hexagonal Tb3FeAlS7 [P63, no. 173] / r2SCAN / site-averaged Fe spin moment (incl. induced contributions): 3.88 Bohr magnetons
monoclinic Na2MgGeO4 [Pc, no. 7] / r2SCAN (remark: without LO-TO splitting) / ω_max(Γ): 789 cm-1
tetragonal ordered Cd0.75Zn0.25Te [I-42m, no. 121] / r2SCAN+rVV10 / formation energy: -0.52 eV per atom
SrPb2Sb2 [R-3m] / r2SCAN+rVV10 / Im ε_inter at ħω = 3 eV: 26 / Im ε_inter at ħω = 5 eV: 3.2
tetragonal Y5Ni2Te [I4/mcm, no. 140] / r2SCAN / average interband ε₂ between 800 and 2500 nm: 36
hexagonal V4AuC2As [P-6m2, no. 187] / r2SCAN / shear modulus of elasticity: 90.8 GPa / Young's modulus: 238 GPa / Poisson's coefficient ν: 0.31 / density ρ: 8.56 g/cc / modulus of hydrostatic compression: 206 GPa
L12 Pt3Ge [Pm-3m] / r2SCAN / formation energy: -0.21 eV per atom
trigonal Nb4In2CN [P-3m1, no. 164] / r2SCAN / bare conduction-electron plasma energy Ep: 4.35 eV / smallest principal value of unscreened ħω_p: 2.59 eV / lowest plasmon energy: 16.93 eV / percentage of solar radiation absorbed by an opaque slab: 44 % / light transmittance τv of a 10 nm layer: 25 % / spectral width of the hyperbolic regime: 0.00 eV
RuPd2NiSi4 [Pm] / r2SCAN / mean bond length between the Ru site and its 6 nearest neighbours: 2.450 Å
Co2(SO4)3 [R-3c] / r2SCAN+U / CBM effective mass: 9.40 m_e
orthorhombic S [Cmcm, no. 63], under 2 GPa / r2SCAN / calculated band gap: 1.30 eV; vs measured: S (Fddd) at ambient pressure: band gap = 2.65 eV (298 K)
rhombohedral NaScTiPbO6 [R3, no. 146] / MACE-MPA-0 (machine-learned potential) / formation energy: -2.45 eV per atom
monoclinic NaSbI4 [P2/c, no. 13] / r2SCAN+rVV10 / density ρ: 4.62 g/cc / formation energy ΔEcp relative to the most competing phases: 1 meV atom⁻¹ / E_coh: 2.36 eV per atom
Y3CoTe [P21/m], (010) surface, 9.7 Å film / HSE06 / work function: 3.02 eV
orthorhombic YScPdAu [Amm2, no. 38] / r2SCAN / bulk elastic modulus: 96 GPa
orthorhombic BaSmCuS3 [Cmcm, no. 63] / r2SCAN / Cu quadrupolar coupling magnitude: 7.92 MHz / Cu NQR frequency ν_NQR (highest line): 4.14 MHz